Calculated properties

Q: What does WC give for AlB2-type hafnium diboride?
A: The cell volume (Z = 1) is 29.42 Å³.

Task: estimate the HSE06 result for LaO2 (space group Immm).
Answer: volume of the conventional unit cell 197.3 Å³ and number of atoms in the cell 12

Q: What does r²SCAN give for NaTl-type LiZn (space group Fd-3m)?
A: The cell volume V (Z = 8) is 227.2 Å³ and the volume per atom is 14.20 Å³.

Task: estimate the LDA result for hexagonal BrFeN3O3 (space group P6_3mc).
Answer: unit cell volume 256.2 Å³ and number of atoms in the cell 16

Q: What does r²SCAN+rVV10 give for cubic AsBaPt (space group P2_13)?
A: The cell volume (12 atoms) is 304.6 Å³ and the volume per atom is 25.38 Å³.

Task: estimate the r²SCAN result for monoclinic AgGa4InS3Se4Te (space group Cm).
Answer: unit cell volume 711.4 Å³ and number of atoms in the cell 28

Task: estimate the PBE+D3(BJ) result for HfSnS3Se (space group P3m1).
Answer: unit cell volume 137.5 Å³ and number of formula units Z 1

Task: estimate the PET-OMAD-S (machine-learned potential) result for rhombohedral NiSi4Zr (space group R-3m).
Answer: conventional cell volume (hexagonal axes, Z = 3) 277.9 Å³ and volume per atom 15.44 Å³